Computed values

| crystal | symmetry | system | method | remark | result |
|---|---|---|---|---|---|
| Sr3Ta2VO9 | P-3m1, no. 164 | - | r2SCAN+U | - | E_above_hull 0.0 meV/atom; theoretical density 7.03 g/cm3; formation enthalpy with spin-orbit coupling -3.285 eV/atom |
| Ta3Au | P4/mmm | - | LDA | - | DOS within ~0.2 eV of EF 0.871 states/eV per atom; average band velocity magnitude at EF 3.998 10⁵ m/s |
| Sc3CNS | P-3m1, no. 164 | - | r²SCAN | - | volume 13.9 Å^3/atom |
| Ta2W2S7Te | P3m1, no. 156 | neutral S vacancy (site 5 of 7), 36-atom cell | SCAN+rVV10 | - | DOS within ~0.4 eV of EF 0.304 states/eV per atom |
| K2PtCl4 | P4/mmm | - | r2SCAN+rVV10 | - | averaged K self-IFC 33 N/m; averaged Pt self-IFC 263 N/m; averaged Cl self-IFC 91 N/m |
| Cs2RbF3 | I4/mmm, no. 139 | - | r²SCAN | - | E_above_hull 10 meV/atom; cohesive energy Ec 3.64 eV/atom; theoretical density 4.40 g/cm3 |
| KNa2SbBr6 | R3, no. 146 | - | r2SCAN+rVV10 | - | electron DOS effective mass 8.9 mₑ; effective density of states in the conduction band at 300 K 6.7e+20 per cm³; energy separation between the two lowest conduction bands 0.01 eV; valence-band hole effective mass 13 mₑ; hole density-of-states effective mass 17 mₑ; effective density of states at the valence band edge at 300 K 1.8e+21 per cm³ |
| KLaTe2 | R-3m, no. 166 | La vacancy, in the growth that favours it most | r2SCAN+rVV10 with HSE06 band edges | further charges may be stable | formation energy with the Fermi level at midgap 2.16 eV |
| ordered CdS0.5Se0.5 | P-4m2, no. 115 | +3% biaxial strain in the (110) plane | evGW@r2SCAN | - | calculated lowest direct bandgap 1.663 eV |
| GaGeSbSe | P3m1 | - | r2SCAN+rVV10 | - | E_above_hull 73 meV/atom; cohesive energy Ec 3.41 eV/atom; theoretical density 5.22 g/cm3; formation enthalpy with spin-orbit coupling -0.264 eV/atom |
| Li2InBr3 | P-4m2, no. 115 | - | r2SCAN+rVV10 | - | volume 26.5 Å^3/atom |
| magnesium dititanate | P21, no. 4 | - | r²SCAN | - | C46 5.1 GPa |